Within r2SCAN, the (100) surface of Cu3AsS4 (Pmn21) (ending in CuAsS2 over Cu2S2, from the bulk band edges) is found to have a surface electron affinity of 5.41 eV. Within r2SCAN, Ho2ZnS4(100) (Pnma, #62) (outermost layer Ho, subsurface 2 S, from the bulk band edges) (remark: 4f levels left out) is found to have a surface electron affinity of 4.01 eV. Within HSE06, Y6FeSi2S14(10-10) (P3, #143) (outermost layer S, subsurface S and Y, from the bulk band edges) is found to have a surface electron affinity of 3.46 eV. Sb2Se3(201) (C2/m, #12) (outermost layer Se, subsurface Se, Sb, Sb and Se, from the bulk band edges) was studied in r2SCAN+rVV10, where its surface electron affinity equals 4.77 eV. In the lab, Sb2Se3 (Pnma) shows a surface electron affinity of 4.15 eV. Within r2SCAN+U, the (010) surface of MgTi11O20 (Cm) (ending in Ti2O2 over 2 O, from the bulk band edges) is found to have a surface electron affinity of 1.73 eV. Within r2SCAN, the (11-1) surface of Y2O2(O2) (C2/m, #12) (outermost layer O, subsurface O and Y, from the bulk band edges) is found to have a surface electron affinity of 1.48 eV. calcite CaCO3(10-11) (R-3c, #167) (outermost layer a half-occupied layer of CaO2, subsurface CO, from the bulk band edges) was studied in r2SCAN, where its surface electron affinity equals 0.54 eV. A free-standing 2D crystal of Sc2Se3 (bilayer, parallel stacking, Se over Sc) was studied in WC, where its electron affinity equals 4.97 eV. Within HISS, Si(100) (C2/m, #12) (slab thickness 12.0 Å, H-passivated) is found to have a surface electron affinity of 3.34 eV. The (101) surface of BaLaCuS3 (Pnma) (ending in Cu over S and S, from the bulk band edges) was studied in r2SCAN, where its surface electron affinity equals 3.22 eV. The (001) surface of BaLu2O4 (Pnma) (ending in O over BaO, from the bulk band edges) was studied in HSE06, where its surface electron affinity equals 0.95 eV. chalcopyrite GaSb0.5As0.5(101) (outermost layer a half-occupied layer of Sb, subsurface Ga, from the bulk band edges) was studied in HSE06, where its surface electron affinity equals 3.60 eV. The (001) surface of LaEr3S6 (P21/m) (ending in S over ErS, from the bulk band edges) was studied in HSE06 (remark: 4f levels left out), where its surface electron affinity equals 3.82 eV. Within HSE06, MgCdSn2P4(110) (I-4, #82) (outermost layer CdSnP2, subsurface MgSnP2, from the bulk band edges) is found to have a surface electron affinity of 4.10 eV. The (010) surface of ε-VO(PO4) (Cc) (ending in half a plane of O over V, from the bulk band edges) was studied in r2SCAN, where its surface electron affinity equals 6.75 eV. Within HSE06, Pb3(PO4)2(100) (C2/c, #15) (outermost layer a half-occupied layer of Pb, subsurface O, from the bulk band edges) is found to have a surface electron affinity of 1.49 eV.